First-principles data

- MgIr2Ge in P4/mmm: r²SCAN average interband ε₂ between 800 and 2500 nm 27
- orthorhombic FePt in Amm2, #38: MACE-MPA-0 (machine-learned potential) frequency of the lowest Γ-point optical mode (negative values denote imaginary frequencies) 81.32 1/cm
- trigonal Li2HfAs2 (0001) in P-3m1, #164: r²SCAN+rVV10 specific surface energy 0.48 J m-2
- tetragonal LaAuAl5 in P4/mmm, #123: r²SCAN+SOC ΔHf -0.35 eV per atom
- monoclinic LiBa2GaS4 in P2_1/m, #11, T/K = 300: r²SCAN+rVV10 median free path ℓ of the phonons that carry heat 7.8 nm, median group velocity of heat-carrying phonons 2.1 km s⁻¹, median lifetime of the phonons responsible for heat conduction 3.6 ps
- orthorhombic Fe2OCl2 in Fddd, #70: r²SCAN+U convex hull distance ΔE_hull 15 meV/atom, crystal density 3.88 g/cc
- CsRb2ReO4 in I-42m: LDA electron effective mass 0.87 m0
- monoclinic Na5EuNbP4 in Cc, #9: HSE06 computed minimum vertical gap between the valence and conduction bands 1.47 eV